r²SCAN predicts that Sr(IO₃)₂ (No. 15) has a unit cell volume (36 atoms) of 632.2 Å³.